cubic ScHfRuCo intermetallic in F-43m by GGA-PBEsol → conventional cell volume 248.7 Å³, number of atoms in the cell 16
Sc2Cu3Zn in P-3m1 by HISS+SOC → conventional cell volume (6 atoms) 95.16 Å³
orthorhombic CSi7 in Amm2 by GFN1-xTB (tight binding) → conventional cell volume (Z = 2) 305.2 Å³, volume per atom 19.07 Å³
tetragonal NaAgC2 (sodium silver carbide) in P4/mmm by r²SCAN → conventional cell volume (Z = 1) 73.46 Å³
TbNiZn11 in C2/m by r²SCAN → conventional cell volume (Z = 2) 383.0 Å³
tetragonal TlCu2InSe4 (thallium copper indium selenide) in I-4 by r2SCAN+rVV10 → conventional cell volume 395.8 Å³, number of formula units Z 2, volume per atom 24.74 Å³
rhombohedral ScGa2AlO6 (scandium gallium aluminum oxide) in R3 by LDA → conventional cell volume (hexagonal axes) 288.3 Å³, number of formula units Z 3
CoCu3 in Pm-3m by GGA-PBEsol → conventional cell volume 44.34 Å³, number of formula units Z 1, volume per atom 11.09 Å³
tetragonal Y2BiO2 (yttrium bismuth oxide) in I4/mmm by GGA-PBEsol → conventional cell volume (10 atoms) 196.5 Å³
tetragonal Al2BP2As in I-4m2 by r²SCAN → conventional cell volume (12 atoms) 217.4 Å³, volume per atom 18.11 Å³
B-type dysprosium sesquioxide by r²SCAN → conventional cell volume (30 atoms) 410.4 Å³, volume per atom 13.68 Å³
tetragonal Li2LaInSe4 (lithium lanthanum indium selenide) in I-42m by r²SCAN → conventional cell volume (16 atoms) 387.0 Å³